Simulation summary

With r²SCAN, we obtain for CaHfIr2Al in I-4m2 an average interband ε₂ between 800 and 2500 nm of 26.

Calculations on the IrO2 (110)/GeSb2Te4 (0001) interface with r²SCAN+rVV10 yield a minimum interfacial distance of 2.04 Å and an interface dipole of 1.41 eV.

Calculations on trigonal MgSb4Te7 in P-3m1 with HSE06 yield a theoretical smallest direct gap of 0.57 eV, a theoretical electronic band gap Eg with SOC included of 0.11 eV and a theoretical minimum vertical band gap in the presence of SOC of 0.11 eV.

Calculations on trigonal In4P in P-3m1 with LDA (remark: doubtful: it includes the strain energy of another functional's geometry) yield a formation energy per atom of -0.01 eV/atom.

With r²SCAN, we obtain for La6MgGe2 in Immm a nearest-neighbour Ge–Ge distance of 2.54 Å, a shortest La–Ge bond length of 3.08 Å and a shortest La–Mg bond length of 3.37 Å.

Calculations on tetragonal Sn2HgBi2 in I4/mmm with optB86b-vdW yield a formation energy per atom of 0.10 eV/atom.

With r²SCAN, we obtain for tetragonal Ca2Sn3 in P4/mbm a ħω_p (intraband, unscreened) of 4.18 eV, a minimum unscreened ħω_p over polarizations of 3.36 eV, a lowest plasmon energy of 12.33 eV, a −ε1/ε2 at 633 nm of 0.40, a solar absorptance at zero transmittance of 42 % and a T_vis of a 10 nm film of 29 %.

With r²SCAN+rVV10, we obtain for InI2Br in P-1 an energy above hull (E_hull) of 3 meV/atom, an E_coh per atom of 2.50 eV/atom, a density of 5.08 g cm⁻³ and a DFT+SOC formation energy of -0.735 eV/atom.